DFT results

C13H15ClN2O (space group P21) was studied in r2SCAN+rVV10, where its bulk modulus B equals 14 GPa.
NaBS2 (space group R-3c) was studied in r2SCAN with HSE06 band edges, where its n-type pinning energy below the conduction band minimum equals 1.30 eV.
RbAgThSe3 (space group Cmcm) was studied in HSE06, where its theoretical Eg (direct) equals 2.84 eV, its theoretical electronic band gap Eg with SOC included equals 2.70 eV and its theoretical lowest direct bandgap including spin-orbit interaction equals 2.80 eV.
LiFeGe2O6 (space group C2/c) was studied in r2SCAN+U shifted to the HSE06 gap, where its refractive index n in the crystallographic c direction at λ = 589 nm equals 1.90, its real part of the refractive index for E ∥ b at 589 nm equals 1.93 and its n(589 nm) for E ⊥ bc equals 1.93.
Within r2SCAN+rVV10, C22H26CdCl2N6O12 (space group P-1) is found to have a n(C 2p) per atom summed over filled states of 2.8, a centre of gravity of the occupied C 2p states with respect to the top of the valence band of -4.95 eV, a n(O 2p) per atom summed over filled states of 4.8, a centre of gravity of the occupied O 2p states with respect to the top of the valence band of -3.63 eV, a n(Cl 3p) per atom summed over filled states of 1.4 and a centre of gravity of the occupied Cl 3p states with respect to the top of the valence band of -7.99 eV.
Within r2SCAN+rVV10, pentahydrite (MgSO4·5H2O) is found to have a shear modulus G of 19.2 GPa, a Young's modulus E of 49.7 GPa, a Poisson's ratio (μ) of 0.30, a density of 2.00 g/cc, a bulk modulus B of 40.1 GPa and a universal elastic anisotropy (AU) of 0.64. In experiments on MgSO4·5H2O (P-1), the density is 1.904 g/cm³ (pentahydrite, X-ray).
Within r2SCAN+rVV10 shifted to the HSE06 gap, CuC10N2H8Cl4 (space group P-1) is found to have an index of refraction at 589 nm along a principal axis tilted 16° from a of 1.62, a refractive index at 589 nm for light polarized at 42° to b of 1.83 and a n(589 nm) at 28° from c of 1.94.
Within r2SCAN+U, NiV2Te2O10 (space group P-1) is found to have an elastic stiffness constant C11 of 141 GPa, an elastic stiffness constant C12 of 35.0 GPa, an elastic stiffness constant C13 of 21.1 GPa, an elastic stiffness constant C22 of 205 GPa, an elastic stiffness constant C23 of 31.3 GPa and an elastic stiffness constant C33 of 117 GPa.
Within r2SCAN+rVV10, BaLa2Te3 (space group Immm) is found to have a CIELAB lightness of 39, a CIE 1976 a* coordinate of 16, a CIELAB b* of -16 and a CIELAB chroma C* of 22.
Within r2SCAN, La4YS5 (space group I4/m) is found to have a CIELAB lightness of 68, a CIE 1976 a* coordinate of 23, a CIELAB b* of 20 and a CIELAB chroma C* of 30.
Within r2SCAN, Sc3TiTa3N8 (space group R-3m) is found to have a scandium 3d density of states at the Fermi energy per eV per scandium atom of 0.21, a titanium 3d density of states at the Fermi energy per eV per titanium atom of 0.51, a tantalum 5d density of states at the Fermi energy per eV per tantalum atom of 0.50 and a nitrogen 2p density of states at the Fermi energy per eV per nitrogen atom of 0.094.
Zn2HfGeO6 (space group P21/c) was studied in r2SCAN, where its enthalpy of formation equals -2.31 eV/atom.
Within PET-OMat-S (machine-learned potential), EuMnAlIn2 (space group P4/mmm) (remark: without LO-TO splitting) is found to have a highest Γ-point phonon frequency of 426 cm^-1.
glassy bismuth tungsten oxide (W/(Bi+W) = 0.33) was studied in r2SCAN+rVV10 (remark: a learned potential made the glass; the cells have voids; this method failed its lab check; its conductivities tend to be low), where its κAF at 100 K equals 0.249 W/(m K), its κAF at 150 K equals 0.314 W/(m K), its κAF at 200 K equals 0.361 W/(m K), its κAF at 250 K equals 0.395 W/(m K), its κAF at 400 K equals 0.452 W/(m K) and its κAF at 500 K equals 0.471 W/(m K).
La2PdCu3P4 (space group P-4m2) was studied in r2SCAN, where its enthalpy of formation equals -0.87 eV/atom.
ordered HfTe0.5Se1.5 (space group P-3m1) was studied in r2SCAN+rVV10, where its theoretical band gap of the monolayer equals 0.38 eV and its theoretical monolayer bandgap with SOC equals 0.16 eV.
Within r2SCAN+D3(BJ), neutral antisite S on the Mo sublattice (S(Mo)) (site 1 of 2) in VMo2NbS8 (space group Cm) (24-atom supercell, referenced to the pure elements) is found to have an E_f of 4.87 eV.
A N–Hf defect pair (NO–HfY) in C-type yttrium(III) oxide was studied in HSE06, where its spin magnetic moment in the +3 charge state equals 1 μ_B, its spin magnetic moment in the +1 charge state equals 1 μ_B, its spin magnetic moment in the 0 charge state equals 0 μ_B and its spin magnetic moment in the -1 charge state equals 1 μ_B.
Within r2SCAN+rVV10, Y4Te2SeS4 (space group C2/m) (T = 300 K) is found to have a lattice thermal conductivity of 3.0 W/(m K), a lattice thermal conductivity κl in the absence of isotopic disorder of 3.0 W/(m K), a lattice thermal conductivity κL for 100 nm grains of 2.1 W/(m K), a lattice thermal diffusivity of 2.0 mm²/s, a constant-volume volumetric heat capacity ρc_v of 1.46 MJ/(m³ K) and a heat-capacity-weighted mean anharmonic linewidth relative to frequency (%) of 1.7.
VPdAu (space group Imm2) (double counting: fixed, bands: pbesol, kelvin: 600) was studied in PBEsol+DMFT at 600 K with a fixed double counting, where its proportion of states on the magnetic ions at the poorer edge of the DMFT band gap, defined as 0 if the gap is absent or set by a broad band equals 0.00 %.
Within r2SCAN+rVV10, Bi4O5S (space group Aea2) is found to have a density of 8.65 g/cc, an energy above the convex hull of competing phases of 36 meV/atom and a cohesive energy Ec of 3.94 eV/atom.
C2/m NbSb2(001) on I41/a BaMoO4(001), fit 3 was studied in r2SCAN+rVV10 with HSE06 band edges (remark: this method failed a lab check: a barrier's change between two metals on one substrate), where its n-type Schottky barrier equals 1.05 eV and its p-type Schottky barrier equals 4.47 eV.
Within r2SCAN, V3CrIr4 (space group Cmmm) is found to have a local magnetic moment on Cr of -2.23 μ_B.
Within r2SCAN, orthorhombic-I zirconium oxide (space group Pbca) is found to have a Zr RMS displacement per axis at 298 K of 0.054 Å and an O RMS displacement per axis at 298 K of 0.069 Å.